Within r2SCAN, glassy Fe74B16Mo10 (remark: a learned potential made the glass) is found to have a phonon entropy at 300 K of 3.15 k_B per atom and a ZPE of 45.5 meV/atom.

MnNi2Ir [I-4m2, no. 119] was studied in r2SCAN, where its hull distance equals 50 meV/atom, its E_coh equals 5.10 eV/atom, its density of states at the Fermi level equals 0.72 per eV per atom, its Sommerfeld parameter γ from the bare DOS at EF equals 6.80 mJ/(mol K²), its density equals 12.52 g/cm^3 and its formation energy with SOC equals -0.190 eV/atom.

Within r²SCAN+rVV10, BaY2Te4 [Pnma, no. 62] is found to have a lattice vibrational entropy at 50 K of 54.6 J/(mol K), a lattice vibrational entropy at 100 K of 137.9 J/(mol K), a lattice vibrational entropy at 200 K of 246.4 J/(mol K), a lattice vibrational entropy at 298 K of 313.6 J/(mol K), a lattice vibrational entropy at 600 K of 434.0 J/(mol K) and a lattice vibrational entropy at 1000 K of 522.9 J/(mol K).

Within r2SCAN, chalcopyrite magnesium silicon phosphide (MgSiP2) is found to have a mean coefficient of linear thermal expansion at T = 300 K of 3.168 ppm/K, an average Grüneisen parameter at 300 K of 0.455, a constant-pressure heat capacity at 300 K of 82.80 J/(mol K) and a S_298.15 of 86.80 J/(mol K).

Sr2Rh3CuAs4 [P-4m2, no. 115] was studied in r2SCAN, where its hull distance equals 77 meV/atom, its E_coh equals 4.29 eV/atom, its density of states at the Fermi level equals 0.54 per eV per atom, its Sommerfeld parameter γ from the bare DOS at EF equals 12.7 mJ/(mol K²) and its density equals 7.46 g/cm^3.

Pt3Ge [C2/m, no. 12] was studied in r2SCAN, where its hull distance equals 3 meV/atom, its E_coh equals 5.55 eV/atom, its density of states at the Fermi level equals 0.18 per eV per atom, its Sommerfeld parameter γ from the bare DOS at EF equals 1.68 mJ/(mol K²), its density equals 17.77 g/cm^3 and its formation energy with SOC equals -0.282 eV/atom.

Within r2SCAN, EuBi2O4I [P4/mmm, no. 123] is found to have a constant-volume heat capacity at 50 K of 55.2 J/(mol K), a constant-volume heat capacity at 100 K of 99.2 J/(mol K), a constant-volume heat capacity at 200 K of 151.2 J/(mol K), a constant-volume heat capacity at 298 K of 173.6 J/(mol K), a constant-volume heat capacity at 600 K of 192.0 J/(mol K) and a constant-volume heat capacity at 1000 K of 196.8 J/(mol K).

Within r²SCAN, harmonic, at constant volume, HfSnO4 [P2/c, no. 13] is found to have a constant-volume heat capacity at 298 K (r2SCAN, harmonic approximation) of 112.8 J/(mol K).

Within r2SCAN, Co2AlSi3 [Pn-3m, no. 224] is found to have a mean coefficient of linear thermal expansion at T = 300 K of 8.489 ppm/K, an average Grüneisen parameter at 300 K of 1.630, a constant-pressure heat capacity at 300 K of 131.88 J/(mol K) and a S_298.15 of 128.70 J/(mol K).

Ni3Ir [Pnma, no. 62] was studied in r2SCAN, where its hull distance equals 15 meV/atom, its E_coh equals 5.27 eV/atom, its density of states at the Fermi level equals 0.96 per eV per atom, its Sommerfeld parameter γ from the bare DOS at EF equals 9.04 mJ/(mol K²), its density equals 13.09 g/cm^3 and its formation energy with SOC equals -0.002 eV/atom.

Ir3Ge [I4/mcm, no. 140] was studied in r2SCAN, where its lowest ω_opt(Γ) (< 0 if imaginary) equals 67.46 cm^-1, its mean coefficient of linear thermal expansion at T = 300 K equals 7.439 ppm/K, its average Grüneisen parameter at 300 K equals 2.440, its constant-pressure heat capacity at 300 K equals 98.04 J/(mol K) and its S_298.15 equals 141.92 J/(mol K).

BaPt3Ge2 [P6/mmm, no. 191] was studied in a learned potential, harmonic, on a structure that the potential relaxed and DFT didn't, where its upper-to-lower edge frequency ratio of the lowest phonon band gap (machine-learning potential, 1 if no gap) equals 1, its vibrational zero-point energy calculated with a machine learning force field equals 20.8 meV/atom and its S_vib (298 K, MLIP) equals 270.6 J/(mol K).

Within r²SCAN+DMFT at 600 K with a fixed double counting, Zr4Mn [I4/m, no. 87] (double counting: fixed, bands: r2scan, kelvin: 600) is found to have a proportion of states on the magnetic ions at the poorer edge of the DMFT band gap, defined as 0 if the gap is absent or set by a broad band of 0.00 % and an electronic heat capacity coefficient by DMFT of 18.0 mJ/(mol K²).

Within r2SCAN, the Pd7Ga3 phase is found to have a ΔV/V on formation from the elements of -9.57 %, a formation energy (E_form) of -580 kJ/mol, an energy with respect to the most stable combination of other phases of 1.4 kJ/mol, a modulus of elasticity in tension of 148 GPa, a B of 166 GPa and a shear modulus of 55 GPa.

Sc2Pd5Au [Pbam] was studied in r2SCAN, where its hull distance equals 0.0 meV/atom, its E_coh equals 4.89 eV/atom, its density of states at the Fermi level equals 0.22 per eV per atom, its Sommerfeld parameter γ from the bare DOS at EF equals 4.16 mJ/(mol K²), its density equals 10.66 g/cm^3 and its formation energy with SOC equals -0.898 eV/atom.

Within r2SCAN, Ba3RhCu [P21/m] is found to have a hull distance of 69 meV/atom, an E_coh of 3.20 eV/atom, a density of states at the Fermi level of 0.40 per eV per atom, a Sommerfeld parameter γ from the bare DOS at EF of 4.75 mJ/(mol K²) and a density of 5.20 g/cm^3.

Within PBEsol+DMFT, ScTiN2 [R-3m, no. 166] is found to have a Sommerfeld constant of 3.332 mJ/(mol K²).

Y6CoZn5 [Immm] was studied in r2SCAN, where its hull distance equals 1 meV/atom, its E_coh equals 3.41 eV/atom, its density of states at the Fermi level equals 0.70 per eV per atom, its Sommerfeld parameter γ from the bare DOS at EF equals 19.8 mJ/(mol K²) and its density equals 5.75 g/cm^3.

Within r2SCAN, HfNiCuIn [F-43m, no. 216] is found to have a hull distance of 13 meV/atom, an E_coh of 4.67 eV/atom, a density of states at the Fermi level of 0.38 per eV per atom, a Sommerfeld parameter γ from the bare DOS at EF of 3.56 mJ/(mol K²), a density of 11.12 g/cm^3 and a formation energy with SOC of -0.342 eV/atom.

VRh2Ir8 [C2/m, no. 12] was studied in r2SCAN, where its hull distance equals 22 meV/atom, its E_coh equals 6.79 eV/atom, its density of states at the Fermi level equals 0.90 per eV per atom, its Sommerfeld parameter γ from the bare DOS at EF equals 23.3 mJ/(mol K²), its density equals 19.38 g/cm^3 and its formation energy with SOC equals -0.199 eV/atom.

Within r²SCAN+rVV10, 52.7Al2O3–26BaO–21.4HfO2 glass (mol%) (remark: a learned potential made the glass) is found to have a phonon entropy at 300 K of 2.10 k_B per atom and a ZPE of 80.4 meV/atom.

Within r²SCAN+rVV10, Ta2PdSe2S4 [C2/m, no. 12] is found to have a hull distance of 0.0 meV/atom, an E_coh of 5.24 eV/atom, a density of states at the Fermi level of 0.15 per eV per atom, a Sommerfeld parameter γ from the bare DOS at EF of 3.24 mJ/(mol K²), a density of 6.83 g/cm^3 and a formation energy with SOC of -0.921 eV/atom.

SrMgCu2Zn [Imm2, no. 44] was studied in r2SCAN, where its hull distance equals 113 meV/atom, its E_coh equals 2.60 eV/atom, its density of states at the Fermi level equals 0.49 per eV per atom, its Sommerfeld parameter γ from the bare DOS at EF equals 5.80 mJ/(mol K²) and its density equals 5.02 g/cm^3.

In5P3Te3 [Pmm2, no. 25] was studied in r²SCAN, harmonic, at constant volume, where its constant-volume heat capacity at 298 K (r2SCAN, harmonic approximation) equals 257 J/(mol K).

Within self-consistent phonons (a learned potential corrected by r²SCAN, on DFT's structure as the potential relaxed it when warm), Ag3AsO4 [P-43n] is found to have a SCPH anharmonicity σ at T = 600 K excluding zero-point fluctuations (interatomic potential corrected to the r2SCAN level) of 0.40, a lowest static phonon frequency among unit-cell-doubling modes at 600 K from SCPH using an r²SCAN-corrected interatomic potential of 10 cm^-1, a SCPH lowest static phonon frequency of the superlattice at 600 K with an interatomic potential corrected to the r2SCAN level of 9 cm^-1, a vibrational entropy at 600 K by SCPH in a potential corrected to r2SCAN of 370.4 J/(mol K) and a vibrational free energy at 600 K from SCPH with an r2SCAN-corrected potential of -126.0 meV/atom.

CsYCdTe3 [Cmcm, no. 63] was studied in r²SCAN+rVV10, where its constant-volume heat capacity at 50 K equals 86.4 J/(mol K), its constant-volume heat capacity at 100 K equals 126.6 J/(mol K), its constant-volume heat capacity at 200 K equals 142.8 J/(mol K), its constant-volume heat capacity at 298 K equals 146.4 J/(mol K), its constant-volume heat capacity at 600 K equals 148.8 J/(mol K) and its constant-volume heat capacity at 1000 K equals 149.4 J/(mol K).

rocksaline MgWN2 was studied in r²SCAN, harmonic, where its edge wavenumber ratio ν_high/ν_low for the first gap in the r2SCAN lattice vibration spectrum (1 in the absence of a gap) equals 1.2, its r2SCAN zero-point vibrational energy equals 82.8 meV/atom and its vib. entropy (298 K, r2SCAN) equals 54.0 J/(mol K).

Within PBEsol+DMFT, BaCuTeO6 [P312, no. 149] is found to have a Sommerfeld constant of 11.880 mJ/(mol K²).

Within r2SCAN, Ca2Pt3Ga [R-3m] is found to have a hull distance of 0.0 meV/atom, an E_coh of 5.06 eV/atom, a density of states at the Fermi level of 0.38 per eV per atom, a Sommerfeld parameter γ from the bare DOS at EF of 5.34 mJ/(mol K²), a density of 11 g/cm^3 and a formation energy with SOC of -1.021 eV/atom.

Within r2SCAN, Ca2ZrPt3Si4 [P-4m2, no. 115] is found to have a hull distance of 108 meV/atom, an E_coh of 5.49 eV/atom, a density of states at the Fermi level of 0.34 per eV per atom, a Sommerfeld parameter γ from the bare DOS at EF of 8.1 mJ/(mol K²), a density of 7.80 g/cm^3 and a formation energy with SOC of -0.926 eV/atom.

LaFeIrSi2 [F222, no. 22] (I-4m2 order) was studied in PBEsol+DMFT, where its Sommerfeld constant equals 6.955 mJ/(mol K²).

Within PBEsol+DMFT, TiIrGe [P63/mmc, no. 194] is found to have a Sommerfeld constant of 4.395 mJ/(mol K²).